Computed values

* Pb2Ni3O2 (R-3m): DFT-LDA cell volume V (hexagonal axes, Z = 3) 310.5 Å³
* CuZnCr4S8 (F-43m): r2SCAN meta-GGA conventional cell volume (56 atoms) 977.2 Å³, volume per atom 17.45 Å³
* Zn2Cu4Si2Te7Se (P1): DFT (PBEsol) cell volume (16 atoms) 406.2 Å³, volume per atom 25.39 Å³
* delta′-Ti2N: r2SCAN meta-GGA unit cell volume (Z = 4) 150.9 Å³
* HgSTe4 (Pmmn): DFT (PBEsol) unit cell volume (Z = 2) 357.5 Å³
* BaSr3Zr2O8 (Amm2): rigid-ion Morse (force field) unit cell volume 452.3 Å³, number of formula units Z 2, volume per atom 16.15 Å³
* cubic SnMg2: r2SCAN meta-GGA unit cell volume (12 atoms) 309.0 Å³, volume per atom 25.75 Å³
* LaRhSn2 (Cmcm): r2SCAN meta-GGA conventional cell volume 778.9 Å³, number of formula units Z 8, volume per atom 24.34 Å³